Calculated properties

MgCdPtO4 [Imma, No. 74] was studied in r2SCAN shifted to the HSE06 gap, where its calculated absorption threshold measured from the band-gap energy equals 0.70 eV, its energy at which direct absorption first reaches 10 per micrometre equals 4.20 eV, its 589 nm absorption coefficient due to k-conserving transitions equals 0.00 per μm and its η_max of an ideal 0.5 μm thick solar cell (direct transitions only) equals 1.7 %.

Ag2BiAlSe4 [Pmn2_1, No. 31] was studied in r2SCAN+rVV10 shifted to the HSE06 gap, where its calculated absorption threshold measured from the band-gap energy equals 0.53 eV, its energy at which direct absorption first reaches 10 per micrometre equals 2.32 eV, its 589 nm absorption coefficient due to k-conserving transitions equals 3.7 per μm and its η_max of an ideal 0.5 μm thick solar cell (direct transitions only) equals 16.1 %.

KTl2NpBr8 [C2/m, No. 12] was studied in r2SCAN+rVV10 shifted to the HSE06 gap, where its calculated absorption threshold measured from the band-gap energy equals 0.71 eV, its energy at which direct absorption first reaches 10 per micrometre equals 1.77 eV, its 589 nm absorption coefficient due to k-conserving transitions equals 4.0 per μm and its η_max of an ideal 0.5 μm thick solar cell (direct transitions only) equals 10.2 %.

Within r2SCAN shifted to the HSE06 gap, Ag3Sb3O6(PO4)2 [P21/c] is found to have a calculated absorption threshold measured from the band-gap energy of 0.75 eV, an energy at which direct absorption first reaches 10 per micrometre of 5.31 eV, a 589 nm absorption coefficient due to k-conserving transitions of 0.00 per μm and a η_max of an ideal 0.5 μm thick solar cell (direct transitions only) of 5.1 %.

CsCu(SO4)2 [P-1, No. 2] was studied in r2SCAN shifted to the HSE06 gap, where its calculated absorption threshold measured from the band-gap energy equals 0.04 eV, its energy at which direct absorption first reaches 10 per micrometre equals 2.38 eV, its 589 nm absorption coefficient due to k-conserving transitions equals 0.00 per μm and its η_max of an ideal 0.5 μm thick solar cell (direct transitions only) equals 17.3 %.

SrYAlSe4 [P21/m] was studied in r2SCAN+rVV10 shifted to the HSE06 gap, where its calculated absorption threshold measured from the band-gap energy equals 1.09 eV, its energy at which direct absorption first reaches 10 per micrometre equals 3.72 eV, its 589 nm absorption coefficient due to k-conserving transitions equals 0.00 per μm and its η_max of an ideal 0.5 μm thick solar cell (direct transitions only) equals 3.3 %.

C30H26MnN4O4S2 [P-1, No. 2] was studied in r2SCAN+rVV10 shifted to the HSE06 gap, where its calculated absorption threshold measured from the band-gap energy equals 0.85 eV, its energy at which direct absorption first reaches 10 per micrometre equals 3.40 eV, its 589 nm absorption coefficient due to k-conserving transitions equals 0.00 per μm and its η_max of an ideal 0.5 μm thick solar cell (direct transitions only) equals 2.9 %.

Within r2SCAN+U shifted to the HSE06 gap, nickel(III) sulfate [R-3, No. 148] is found to have a calculated absorption threshold measured from the band-gap energy of 0.00 eV, an energy at which direct absorption first reaches 10 per micrometre of 1.05 eV, a 589 nm absorption coefficient due to k-conserving transitions of 15 per μm and a η_max of an ideal 0.5 μm thick solar cell (direct transitions only) of 31.7 %.

Within r2SCAN+rVV10 shifted to the HSE06 gap, LiHgO [C2/m, No. 12] is found to have a calculated absorption threshold measured from the band-gap energy of 0.33 eV, an energy at which direct absorption first reaches 10 per micrometre of 2.73 eV, a 589 nm absorption coefficient due to k-conserving transitions of 0.00 per μm and a η_max of an ideal 0.5 μm thick solar cell (direct transitions only) of 8.7 %.

Within r2SCAN+U shifted to the HSE06 gap, Ca2NiPoO6 [P2_1/c, No. 14] is found to have a calculated absorption threshold measured from the band-gap energy of 0.50 eV, an energy at which direct absorption first reaches 10 per micrometre of 2.91 eV, a 589 nm absorption coefficient due to k-conserving transitions of 0.086 per μm and a η_max of an ideal 0.5 μm thick solar cell (direct transitions only) of 11.9 %.

CaSnS2 [Pmn21] was studied in r2SCAN shifted to the HSE06 gap, where its calculated absorption threshold measured from the band-gap energy equals 0.01 eV, its energy at which direct absorption first reaches 10 per micrometre equals 1.84 eV, its 589 nm absorption coefficient due to k-conserving transitions equals 13 per μm and its η_max of an ideal 0.5 μm thick solar cell (direct transitions only) equals 30.8 %.

Within r2SCAN shifted to the HSE06 gap, Ba3NpN4 [Pmn2_1, No. 31] is found to have a calculated absorption threshold measured from the band-gap energy of 0.58 eV, an energy at which direct absorption first reaches 10 per micrometre of 2.75 eV, a 589 nm absorption coefficient due to k-conserving transitions of 0.38 per μm and a η_max of an ideal 0.5 μm thick solar cell (direct transitions only) of 14.0 %.

Within r2SCAN+rVV10 shifted to the HSE06 gap, RbLiZnPo2 [I-4m2, No. 119] is found to have a calculated absorption threshold measured from the band-gap energy of 0.07 eV, an energy at which direct absorption first reaches 10 per micrometre of 2.44 eV, a 589 nm absorption coefficient due to k-conserving transitions of 5.6 per μm and a η_max of an ideal 0.5 μm thick solar cell (direct transitions only) of 29.9 %.

Within r2SCAN+rVV10 shifted to the HSE06 gap, BaGe2Br6 [C2/m] is found to have a calculated absorption threshold measured from the band-gap energy of 0.01 eV, an energy at which direct absorption first reaches 10 per micrometre of 2.69 eV, a 589 nm absorption coefficient due to k-conserving transitions of 0.00 per μm and a η_max of an ideal 0.5 μm thick solar cell (direct transitions only) of 9.0 %.

Within r2SCAN shifted to the HSE06 gap, Na5CmO4 [Immm] is found to have a calculated absorption threshold measured from the band-gap energy of 0.22 eV, an energy at which direct absorption first reaches 10 per micrometre of 4.43 eV, a 589 nm absorption coefficient due to k-conserving transitions of 0.00 per μm and a η_max of an ideal 0.5 μm thick solar cell (direct transitions only) of 6.4 %.

Within r2SCAN+rVV10 shifted to the HSE06 gap, CsLaMgTe3 [Cmcm, No. 63] is found to have a calculated absorption threshold measured from the band-gap energy of 0.16 eV, an energy at which direct absorption first reaches 10 per micrometre of 3.08 eV, a 589 nm absorption coefficient due to k-conserving transitions of 0.00 per μm and a η_max of an ideal 0.5 μm thick solar cell (direct transitions only) of 8.6 %.

Within r2SCAN+rVV10 shifted to the HSE06 gap, Cs2NiRh2Se4 [Fmmm, No. 69] is found to have a calculated absorption threshold measured from the band-gap energy of 0.08 eV, an energy at which direct absorption first reaches 10 per micrometre of 1.59 eV, a 589 nm absorption coefficient due to k-conserving transitions of 4.4 per μm and a η_max of an ideal 0.5 μm thick solar cell (direct transitions only) of 29.0 %.

Within r2SCAN+rVV10 shifted to the HSE06 gap, YTeI [Pmmn, No. 59] is found to have a calculated absorption threshold measured from the band-gap energy of 0.74 eV, an energy at which direct absorption first reaches 10 per micrometre of 2.99 eV, a 589 nm absorption coefficient due to k-conserving transitions of 0.00 per μm and a η_max of an ideal 0.5 μm thick solar cell (direct transitions only) of 5.9 %.

Cs2Sc2ZrTe6 [C2/m, No. 12] was studied in r2SCAN+rVV10 shifted to the HSE06 gap, where its calculated absorption threshold measured from the band-gap energy equals 0.56 eV, its energy at which direct absorption first reaches 10 per micrometre equals 1.67 eV, its 589 nm absorption coefficient due to k-conserving transitions equals 16 per μm and its η_max of an ideal 0.5 μm thick solar cell (direct transitions only) equals 17.4 %.

Within r2SCAN shifted to the HSE06 gap, KCuZrS3 [Cmcm, No. 63] is found to have a calculated absorption threshold measured from the band-gap energy of 0.05 eV, an energy at which direct absorption first reaches 10 per micrometre of 2.59 eV, a 589 nm absorption coefficient due to k-conserving transitions of 2.6 per μm and a η_max of an ideal 0.5 μm thick solar cell (direct transitions only) of 28.4 %.

Within r2SCAN shifted to the HSE06 gap, CsRb2NpF6 [C2/m, No. 12] is found to have a calculated absorption threshold measured from the band-gap energy of 2.30 eV, an energy at which direct absorption first reaches 10 per micrometre of 4.76 eV, a 589 nm absorption coefficient due to k-conserving transitions of 0.041 per μm and a η_max of an ideal 0.5 μm thick solar cell (direct transitions only) of 2.8 %.

LaPuN3 [P-1, No. 2] was studied in r2SCAN shifted to the HSE06 gap, where its calculated absorption threshold measured from the band-gap energy equals 0.18 eV, its energy at which direct absorption first reaches 10 per micrometre equals 2.10 eV, its 589 nm absorption coefficient due to k-conserving transitions equals 10 per μm and its η_max of an ideal 0.5 μm thick solar cell (direct transitions only) equals 24.9 %.

Within r2SCAN+rVV10 shifted to the HSE06 gap, NaLiSnAs2 [C2/m, No. 12] is found to have a calculated absorption threshold measured from the band-gap energy of 0.04 eV, an energy at which direct absorption first reaches 10 per micrometre of 2.13 eV, a 589 nm absorption coefficient due to k-conserving transitions of 9.1 per μm and a η_max of an ideal 0.5 μm thick solar cell (direct transitions only) of 15.2 %.

Within r2SCAN+rVV10 shifted to the HSE06 gap, CuAu-I ordered InGaAs2 [P-4m2, No. 115] is found to have a calculated absorption threshold measured from the band-gap energy of 0.11 eV, an energy at which direct absorption first reaches 10 per micrometre of 2.21 eV, a 589 nm absorption coefficient due to k-conserving transitions of 8.2 per μm and a η_max of an ideal 0.5 μm thick solar cell (direct transitions only) of 21.4 %.